Calculated properties

Fe$_{2}$RbCsI$_{8}$ in C2/m; r2SCAN+U+rVV10; net magnetic moment 0.00 μB/formula unit
kravtsovite (Ag$_{2}$PdS); r2SCAN meta-GGA; net magnetic moment 0.00 μB/formula unit
BiSm$_{2}$O$_{2}$ in I4/mmm; HSEsol (remark: other calculations of this phase find no net moment); net magnetic moment 10.10 μB/formula unit
KCu$_{3}$Ni$_{3}$GaP$_{8}$O$_{28}$ in P1; r2SCAN+U; net magnetic moment 1.00 μB/formula unit
Cd2FeAsO6 in Cmc21; r2SCAN meta-GGA; net magnetic moment 0.00 μB/formula unit
Ca3Cr2Si3O12 in Ia-3d; DFT (PBE) (remark: in its own antiferromagnetic order); net magnetic moment 0.00 μB/formula unit
CrBa$_{2}$O$_{3}$ in Immm; r2SCAN meta-GGA; net magnetic moment 0.00 μB/formula unit
Al$_{2}$HgS$_{2}$ in P$\bar{6}$m2; r2SCAN+rVV10; net magnetic moment 0.00 μB/formula unit
half-Heusler IrZrSb; r2SCAN meta-GGA; net magnetic moment 0.00 μB/formula unit
Mo$_{2}$TiSi$_{6}$ in Fmmm; r2SCAN meta-GGA; net magnetic moment 0.00 μB/formula unit
ZrPuF$_{6}$ in R$\bar{3}$m; r2SCAN+U; net magnetic moment 6.0 μB/formula unit
RhYTe in P6$_{3}$mc; optB86b-vdW; net magnetic moment 0.00 μB/formula unit